Calculated properties

Rb<sub>3</sub>HfF<sub>7</sub> (Cm) / DFT (r2SCAN) / calculated least direct gap with spin-orbit coupling: 6.74 eV
HfCuSi<sub>2</sub> (P4/nmm), neutral vacancy on the Cu sublattice, Cu-rich / DFT (r2SCAN) / formation energy: 1.37 eV
Ga substituting for Si at the TiSi(101)/Si(001) interface, 0.84×10¹⁴ per cm² / DFT (r2SCAN) (remark: a nearly equal site gives another shift; an idealized interface; this method failed its lab check) / segregation energy (from the interior of Si): -0.88 eV / segregation energy (from the interior of TiSi): -0.69 eV / shift of the electron barrier (doped less clean): -0.02 eV
Au3Ag4, (001) film, about 12 Å thick, with Hg for the outermost Ag / hybrid DFT (HSE06) / density of states within about 0.2 eV of the Fermi level: 0.254 states/eV per atom
FePd<sub>5</sub>As (P4/mmm) / DFT (r2SCAN) / mean Bader charge (Fe): 0.86 e / mean Bader charge (Pd): -0.21 e / mean Bader charge (As): 0.17 e
RbSc<sub>3</sub>In<sub>3</sub>(NO<sub>2</sub>)F<sub>20</sub> (Pm) / hybrid DFT (HSE06) / calculated least direct gap: 5.07 eV
DyPt8P2 (C2/m) / DFT (r2SCAN) (remark: 4f moments left out) / net magnetic moment: 0.00 μB per atom
TiCoSi (P-62m) / DFT (r2SCAN) / bulk modulus: 182 GPa
C21H17NO (Pc) / r2SCAN+rVV10 / electrons per atom (filled shells, C 2p): 2.8 / band centre from the valence band top (filled shells, C 2p): -4.71 eV / electrons per atom (filled shells, H 1s): 0.7 / band centre from the valence band top (filled shells, H 1s): -5.67 eV / electrons per atom (filled shells, O 2p): 4.7 / band centre from the valence band top (filled shells, O 2p): -2.87 eV
Ba<sub>2</sub>YCu<sub>2</sub>CoO<sub>7</sub>(110) slab (Ima2) / DFT (r2SCAN) / surface energy: 1.06 J/m²
glassy Hf<sub>16.67</sub>Si<sub>16.67</sub>O<sub>66.67</sub>, Ir on the Hf site / hybrid DFT (HSE06) (remark: this method failed its lab check; a learned potential made the glass) / standard deviation over sites of the transition level above valence band (+1/0): 0.33 eV / standard deviation over sites of the transition level above valence band (0/-1): 0.29 eV / standard deviation over sites of the transition level above valence band (-1/-2): 0.66 eV / standard deviation over sites of the transition level above valence band (-2/-3): 0.29 eV / standard deviation over sites of the transition level above valence band (-1/-3): 0.33 eV
ordered ZrIn<sub>0.5</sub>Al<sub>0.5</sub> (P4/mmm), +1% biaxial strain in the (100) plane, other dimensions held / DFT (r2SCAN) / density of states within about 0.2 eV of the Fermi level: 0.642 states/eV per atom / mean Fermi velocity: 4.205 10⁵ m/s / energy relative to the unstrained cell: 3.224 meV/atom / mean in-plane stress, positive in tension: 2.402 GPa
Ag<sub>3</sub>Au<sub>3</sub>Al<sub>2</sub> (P-62m) / DFT (r2SCAN) / mean interband ε2 from 800 to 2500 nm: 44
AgCuCdGeSe4 (I-4), at 300 K / r2SCAN+rVV10 / median free path (heat carriers): 19 nm / median speed (heat carriers): 1.7 km/s / median lifetime (heat carriers): 11 ps
Sc<sub>2</sub>Hf<sub>3</sub>Co<sub>2</sub> (C2/m) / DFT (r2SCAN) / elastic constant (C46): 0.0 GPa
La<sub>8</sub>CoCu<sub>2</sub> (C2/m) / DFT (r2SCAN) / mean Bader charge (La): 0.63 e / mean Bader charge (Co): -1.76 e / mean Bader charge (Cu): -1.66 e
V<sub>4</sub>SnC<sub>2</sub>P (P-6m2) / DFT (r2SCAN) / shear modulus: 106 GPa / Young's modulus: 267 GPa / Poisson ratio: 0.26 / density: 6.41 g/cm³ / hydrostatic bulk modulus: 182 GPa / universal anisotropy index: 0.01
Co<sub>3</sub>Ge<sub>5</sub>Si (C2/m) / DFT (r2SCAN) / shear modulus: 57 GPa / Young's modulus: 148 GPa
HfTe<sub>5</sub> (Cm), atomically thin sheet, 3 layers / r2SCAN+D3(BJ) / cleavage energy: 0.34 J/m²
CaPtSn2 (Cmcm) / DFT (r2SCAN) / bulk modulus: 72 GPa
AgAl<sub>2</sub>O<sub>2</sub>(PO<sub>4</sub>) (C2/c) / DFT (r2SCAN) / mean electron effective mass: 0.53 electron masses
Ru<sub>2</sub>CoAl<sub>4</sub> (R-3m) / DFT (PBEsol) / formation energy: -0.45 eV per atom
LaPd<sub>3</sub>B (Pm-3m), on the lattice of YbPd3B / hybrid DFT (HSE06) / density of states within about 0.2 eV of the Fermi level: 0.682 states/eV per atom
CH<sub>3</sub>NH<sub>3</sub>AsO<sub>2</sub>·H<sub>2</sub>O (P2<sub>1</sub>), n-type carriers / r2SCAN with spin–orbit coupling / highest power factor over relaxation time (300 K): 8.8 ×10¹⁰ W/(m K² s) / highest power factor over relaxation time (600 K): 19 ×10¹⁰ W/(m K² s) / highest power factor over relaxation time (900 K): 27 ×10¹⁰ W/(m K² s)